DFT results

Task: estimate the r²SCAN+rVV10 result for TiS₃ (001) [P2₁/m]/MgNb₂O₆ (010) [Pbcn].
Answer: interface separation energy 0.315 J/m^2, shortest film–substrate distance 3.00 angstrom and interfacial dipole energy -0.503 eV

Task: estimate the r²SCAN+rVV10 result for Nb₅Te₄ (100) [I4/m]/Zr (10-11) [P6₃/mmc].
Answer: interface separation energy 1.66 J/m^2, shortest film–substrate distance 2.76 angstrom and ΔΦ (Nb₅Te₄ relative to Zr) 0.172 eV

Q: What does r²SCAN+rVV10 give for Ru (10-10) [P6₃/mmc]/NbRu (101) [P4/mmm], coincidence cell 3?
A: The interface separation energy is 5.45 J/m^2, the shortest film–substrate distance is 2.45 angstrom and the ΔΦ (Ru relative to NbRu) is 0.363 eV.

Q: What does r²SCAN+rVV10 give for KSmS₂ (0001) [R-3m]/CaBr₂ (010) [Pnnm]?
A: The interface separation energy is 0.0927 J/m^2, the shortest film–substrate distance is 3.29 angstrom and the interfacial dipole energy is -0.394 eV.

Q: What does r²SCAN+rVV10 give for LaBr₃ (10-11) [P6₃/m]/GaAs (110) [F-43m], coincidence cell 3?
A: The interface separation energy is 0.368 J/m^2, the shortest film–substrate distance is 2.55 angstrom and the interfacial dipole energy is 0.192 eV.

Q: What does r²SCAN+rVV10 give for Fm-3m Ag(100) on P-4m2 InGaSb2(001) [zincblende (100)] (remark: this method failed a lab check: work of separation)?
A: The interface separation energy is 1.19 J/m^2.

Q: What does r²SCAN+rVV10 give for CaSO₄ (010) [Cmcm]/HfGeO₄ (001) [I4₁/a]?
A: The interface separation energy is 0.703 J/m^2, the shortest film–substrate distance is 2.50 angstrom and the interfacial dipole energy is -0.520 eV.

Q: What does r²SCAN+rVV10 give for PbS (111) [Fm-3m]/Bi₂Te₂S (0001) [R-3m]?
A: The interface separation energy is 0.30 J/m^2 and the shortest film–substrate distance is 3.53 angstrom.

Q: What does r²SCAN+rVV10 give for Ag (111) [Fm-3m]/GeS (001) [Pnma], coincidence cell 3 (remark: this method failed a lab check: work of separation)?
A: The interface separation energy is 0.627 J/m^2.

Q: What does r²SCAN+rVV10 give for CoO (100) [Fm-3m]/ScNiSb (100) [F-43m]?
A: The interface separation energy is 1.34 J/m^2, the shortest film–substrate distance is 1.87 angstrom and the interfacial dipole energy is -0.0729 eV.

Q: What does r²SCAN+rVV10 give for Pnna GeAsSe(001) on Ia-3 Dy2O3(110)?
A: The interface separation energy is 0.46 J/m^2, the shortest film–substrate distance is 1.83 angstrom and the interfacial dipole energy is 1.05 eV.

Q: What does r²SCAN+rVV10 give for Pd (111) [Fm-3m]/Hf (0001) [P6₃/mmc]?
A: The interface separation energy is 5.63 J/m^2, the shortest film–substrate distance is 2.46 angstrom and the ΔΦ (Pd relative to Hf) is 0.707 eV.

Task: estimate the r²SCAN+rVV10 result for KI (100) [Fm-3m]/SrZn₂P₂ (0001) [P-3m1].
Answer: interface separation energy 0.326 J/m^2, shortest film–substrate distance 2.91 angstrom and interfacial dipole energy -1.04 eV

Task: estimate the r²SCAN+rVV10 result for ScSi (001) [Cmcm]/Ru₇B₃ (0001) [P6₃mc].
Answer: interface separation energy 4.06 J/m^2, shortest film–substrate distance 2.33 angstrom and ΔΦ (ScSi relative to Ru₇B₃) -1.06 eV

Task: estimate the r²SCAN+rVV10 result for YGe₃ (010) [Cmcm]/BAs (110) [F-43m], coincidence cell 3 (remark: this method failed a lab check: work of separation).
Answer: interface separation energy 1.88 J/m^2

Task: estimate the r²SCAN+rVV10 result for Li (100) [Im-3m]/BaTiF₆ (11-20) [R-3m] (remark: this method failed a lab check: work of separation).
Answer: interface separation energy 1.07 J/m^2

Task: estimate the r²SCAN+rVV10 result for TaNi₂ (110) [I4/mmm]/Ga₂O₃ (0001) [R-3c] (remark: this method failed a lab check: work of separation).
Answer: interface separation energy 2.18 J/m^2

Task: estimate the r²SCAN+rVV10 result for C2/m CuAl(001) on Fm-3m ThSe(100), fit 2.
Answer: interface separation energy 1.77 J/m^2, shortest film–substrate distance 2.45 angstrom and ΔΦ (CuAl relative to ThSe) 1.76 eV

Q: What does r²SCAN+rVV10 give for Fm-3m CdO(100) on Pnma Ca2GeO4(100)?
A: The interface separation energy is 1.07 J/m^2, the shortest film–substrate distance is 2.16 angstrom and the interfacial dipole energy is 1.47 eV.

Task: estimate the r²SCAN+rVV10 result for YSe (100) [Fm-3m]/HfN (100) [Fm-3m].
Answer: interface separation energy 0.948 J/m^2, shortest film–substrate distance 2.63 angstrom and ΔΦ (YSe relative to HfN) 0.581 eV

Task: estimate the r²SCAN+rVV10 result for C2/c BiVO4(010) on Pbcm TlF(100).
Answer: interface separation energy 0.375 J/m^2, shortest film–substrate distance 3.14 angstrom and interfacial dipole energy 0.615 eV

Task: estimate the r²SCAN+rVV10 result for ZrPtGe (100) [Pnma]/Sr₃Ti₂O₇ (001) [I4/mmm] (remark: this method failed a lab check: work of separation).
Answer: interface separation energy 2.13 J/m^2

Q: What does r²SCAN+rVV10 give for Pt (100) [Fm-3m]/BaO (100) [Fm-3m] (remark: this method failed a lab check: work of separation)?
A: The interface separation energy is 1.37 J/m^2.

Task: estimate the r²SCAN+rVV10 result for PdHg (110) [P4/mmm]/PtSe₂ (0001) [P-3m1].
Answer: interface separation energy 0.89 J/m^2, shortest film–substrate distance 2.59 angstrom and ΔΦ (PdHg relative to PtSe₂) -0.46 eV